| Formula | Space group | Method | Remark | Result |
|---|---|---|---|---|
| C1 Nb1 Sn1 V1 | P3̄m1 | DFT (r2SCAN) | - | hull distance 34 meV atom⁻¹; E_coh 5.92 eV/atom; total density of states (TDOS) at E_F 0.52 per eV per atom; unrenormalized Sommerfeld coefficient γ_0 4.92 mJ/(mol K²); mass per unit volume 7.73 g cm⁻³; SOC-corrected formation energy -0.424 eV/atom |
| BaRh12Si6 | R-3m | DFT (r2SCAN) | - | hull distance 0.0 meV atom⁻¹; E_coh 5.79 eV/atom; total density of states (TDOS) at E_F 0.51 per eV per atom; unrenormalized Sommerfeld coefficient γ_0 22.8 mJ/(mol K²); mass per unit volume 8.75 g cm⁻³ |
| melt-quenched amorphous 54.3SiO₂-27.2TiO₂-8.7La₂O₃-9.8SrO (mol%) | - | r²SCAN+rVV10 | a learned potential made the glass | phonon entropy at room temperature 2.12 k_B per atom; ZPE 85.4 meV atom⁻¹ |
| In3 Sc10 Te3 | P6̄2m | DFT (r2SCAN) | - | hull distance 35 meV atom⁻¹; E_coh 4.14 eV/atom; total density of states (TDOS) at E_F 0.49 per eV per atom; unrenormalized Sommerfeld coefficient γ_0 18.4 mJ/(mol K²); mass per unit volume 5.27 g cm⁻³; SOC-corrected formation energy -0.741 eV/atom |
| Al3 Co1 | Cmcm | DFT (r2SCAN) | - | lowest optical-branch frequency at the BZ center (negative for an imaginary mode) 163.5 cm⁻¹; average linear CTE at room temperature 12.33 ppm/K; mode-averaged Grüneisen parameter at room temperature 1.824; isobaric heat capacity C_p at room temperature 90.44 J/(mol K); entropy at 298.15 K 95.68 J/(mol K) |
| Co3 Ni2 Pt1 | C2/m | PBEsol+DMFT | - | electronic specific-heat coefficient γ 129.42 mJ/(mol K²) |
| Ta5Pt3 | Cmmm | DFT (r2SCAN) | - | hull distance 80 meV atom⁻¹; E_coh 7.60 eV/atom; total density of states (TDOS) at E_F 0.73 per eV per atom; unrenormalized Sommerfeld coefficient γ_0 13.76 mJ/(mol K²); mass per unit volume 18.47 g cm⁻³; SOC-corrected formation energy -0.499 eV/atom |
| half-Heusler LuNiSb | F4̄3m | PET-OMAD-S (machine-learned potential) | - | lowest optical-branch frequency at the BZ center (negative for an imaginary mode) 156.0 cm⁻¹; average linear CTE at room temperature 11.22 ppm/K; mode-averaged Grüneisen parameter at room temperature 1.738; isobaric heat capacity C_p at room temperature 73.17 J/(mol K); entropy at 298.15 K 112.32 J/(mol K) |